When triclinic BaZnP2O7 (barium zinc pyrophosphate) (P-1) is calculated with r2SCAN+U, scaled to measurement, the energy of Mn²⁺'s emission from r2SCAN+U is 1.80 eV. When monoclinic Ca3ScAlSiS8 (Pc) is calculated with r2SCAN+U, scaled to measurement, the energy of Mn²⁺'s emission from r2SCAN+U is 1.61 eV.